Computed values

Task: estimate the SOGGA result for PrCoGe3 [I4mm] (remark: other calculations of this phase find no net moment).
Answer: net magnetic moment 2.09 μB per formula unit

Task: estimate the r2SCAN+rVV10 result for ScZrTe4 [P2/m].
Answer: net magnetic moment 0.00 μB per formula unit

Q: What does DFT (r2SCAN) give for Sc7V2Te2 [Imm2] (remark: another spin order may be lower)?
A: The net magnetic moment is 5.10 μB per formula unit.

Q: What does DFT (PBE) give for NdInF6 [Imma] (remark: 4f moments left out)?
A: The net magnetic moment is 0.00 μB per formula unit.

Task: estimate the DFT (r2SCAN) result for CeFe3Rh12 [I4/mmm].
Answer: net magnetic moment 12.45 μB per formula unit

Q: What does DFT (r2SCAN) give for NaMo4O6 [P4/mbm]?
A: The net magnetic moment is 0.00 μB per formula unit.

Task: estimate the DFT (r2SCAN) result for Th2HfB6C3 [P6/mmm].
Answer: net magnetic moment 0.00 μB per formula unit

Q: What does r2SCAN+rVV10 give for NaLi5P2 [P4/mmm]?
A: The net magnetic moment is 0.00 μB per formula unit.